Computed values

NbHf$_2$C$_2$N (No. 107) by PET-OMAD-S (machine-learned potential) -> shear modulus (VRH average) 164.3 GPa, Hill-averaged Young's modulus 404.6 GPa, C11 476.1 GPa, C12 197.4 GPa, C13 94.92 GPa, C33 530.1 GPa
Cd$_4$LiP$_3$ (No. 119), temperature: 300 by PET-OMAD, anharmonic (SCPH), static frequency at 300 K (on a structure that the potential relaxed and DFT didn't) -> static ω(Γ) of the lowest optical branch at T = 300 K (SCPH, MLIP) 32 1/cm
Cs3TaSnAs4 (C2/m) by DFT-r2SCAN -> density 4.33 g cm⁻³, cohesive energy 3.27 eV atom⁻¹
hexagonal diamond elemental silicon (No. 194) by PET-OMAD-S (machine-learned potential) -> C44 41.03 GPa, polycrystalline Poisson's ratio ν (Hill average) 0.256, empirical-model Hv 7.523 GPa, polycrystalline P-wave velocity 8.077 km s⁻¹, v$_t$ (polycrystal) 4.626 km s⁻¹, Debye characteristic temperature from elastic data 563.4 K [experiment: Si (Fd-3m): longitudinal speed of sound = 8.47 km/s; Si (diamond, Fd-3m): Poisson's ratio = 0.22 (single crystal), Knoop hardness = 1150 kgf/mm², or 11.28 GPa (300 K), transverse speed of sound = 5.845 km/s (298 K), Debye temperature = 650 K (0 K)]
palladium(II) selenite (PdSeO$_3$) (No. 12) by derived from perturbation theory for the dielectric response (r2SCAN) -> in-plane birefringence Δn 0.304
Au$_2$O$_5$N (No. 12) by r2SCAN+rVV10 -> calculated smallest valence-to-conduction band separation at the same k-point 0.29 eV
ordered InSb$_{0.25}$As$_{0.75}$ (No. 215) by PBE+D3(BJ) -> calculated energy gap 0.00 eV
KCrO2 (Cmcm) by r2SCAN+rVV10 -> density 3.17 g cm⁻³, cohesive energy 4.44 eV atom⁻¹